Calculated properties

r²SCAN gives LaRhTe (P63/mmc) a number of 5d electrons per lanthanum atom in filled states of 2.1, a normalized first moment of the occupied La 5d projected density of states about EF of -3.02 eV, a number of 4f electrons per lanthanum atom in filled states of 0.2, a normalized first moment of the occupied La 4f projected density of states about EF of -1.86 eV, a number of 4d electrons per rhodium atom in filled states of 8.5 and a normalized first moment of the occupied Rh 4d projected density of states about EF of -2.23 eV.
r²SCAN gives CoRh2 (P-62m) a maximum on-site magnetic moment of 2.26 Bohr magnetons, a saturation magnetic polarisation Js of 1.10 T, a magnitude of the spin polarisation of the Fermi-level density of states of 8 % and a lowest energy among non-FM spin configurations, referenced to FM of 30 meV per magnetic atom.
r2SCAN+rVV10 predicts that CsPSeS2 (Immm) has an electron density-of-states effective mass of 3.3 m_e, an effective DOS Nc (T = 300 K) of 1.5e+20 cm⁻³, a gap to the next-higher conduction band of 0.69 eV, an effective hole mass of 1.9 m_e, an effective hole mass for density of states calculations of 4.3 m_e and an effective valence band density of states (300 K) of 2.2e+20 cm⁻³.
r²SCAN predicts that Ta15Nb (Cmmm) has a Bader partial charge averaged over Ta sites of -0.01 e and a Bader partial charge averaged over Nb sites of 0.16 e.
r2SCAN+U gives Ce6PuO12 (R-3) a density of states at the Fermi energy of 1.36 per eV per atom.
HSE predicts that Rb2Ag2SeS (Amm2) has a calculated VBM–CBM gap of 2.62 eV.
r2SCAN+rVV10 predicts that a neutral Mo vacancy in Y2MoTe3O12 (Pnma) (Mo-rich) has a formation enthalpy of 10.61 eV.
r2SCAN+rVV10 with HSE06 band edges predicts that a Ti2AlC(0001) contact to SiC(110) [F-43m], fit 3 (remark: this method failed a lab check: a barrier's change between two metals on one substrate) has an n-type SBH of 0.623 eV and a p-type SBH of 1.60 eV.
r2SCAN+U predicts that Ba4Mn3AmO12 (R-3m) has a formation energy of -2.71 eV per atom.
r²SCAN predicts that the Mössbauer hyperfine parameters of 121Sb in Pb2TmSbO6 (C2/m) has a Sb isomer shift relative to InSb of 8.42 mm/s.
r²SCAN gives the (0 0 1) surface plane of TmCoSn (Pnma) (terminated by Tm over Sn) a change in distance of the outermost Tm atoms from the slab midplane on relaxation of -0.30 Å.
r²SCAN predicts that Ca2Cu17 (R-3m) has an unscreened plasma energy of the conduction electrons of 5.37 eV, a minimum Drude plasma frequency over polarization directions of 5.08 eV, a lowest plasmon frequency of 7.78 eV, a LSPR quality factor −ε′/ε″ (λ = 633 nm) of 1.1, an opaque-surface solar absorptance α_sol of 24 % and a visible light transmission (VLT) through a 10 nm film of 37 %.
Boltzmann transport at a constant relaxation time (r2SCAN's bands fitted to HSE06's, with spin-orbit coupling) predicts that Zn2Sn2Sb3P (C2) (temperature: 600, bands: hse06, doping: 19) has a p-type Seebeck coefficient S (10¹⁹ cm⁻³, 600 K, CRTA) of 266 μV/K, a hole inertial (conductivity) effective mass at 600 K for p = 10¹⁹ cm⁻³ of 0.30 m_e, a Fermi surface complexity factor at a hole concentration of 10¹⁹ cm⁻³ and 600 K of 1.5, a p-type PF_max (600 K, τ = 10 fs) of 15.4 μW/(cm K²), a (S²σ)_max for hole doping along the highest-PF axis (CRTA, τ = 10 fs, T = 600 K) of 17.9 μW/(cm K²) and a thermoelectric power factor (PF) anisotropy ratio, best/worst axis, with hole doping optimised for the best axis (T = 600 K) of 1.7.
GGA-PBEsol predicts that CsAuH3 (I4/mmm) has an average volume per atom of 17.4 Å^3/atom.
r²SCAN gives a defect pair of S at a substitutional site and Al at a substitutional site (SSi–AlSi) in silicon-I a (+1/0) donor level above the valence band of 0.58 eV.
r²SCAN predicts that Ti8Nb2Ir (C2/m) has a density of states at the Fermi energy of 1.04 per eV per atom.